crystal	symmetry	theory	mean electron mass [m_e]
NpLi2Rb2Se4	C2/m	r2SCAN+rVV10	6.70
LaNdCu2O4	P-3m1	r²SCAN	0.88